Calculated properties

## tetragonal GeN4SiSr2 (I-4, no. 82)
DFT (PBEsol) results
lowest optical phonon at the zone centre (negative if imaginary): 130.5 cm⁻¹
mean electronic relative permittivity: 5.468
long-wavelength refractive index (mean over directions): 2.338
birefringence (extraordinary less ordinary index): -0.099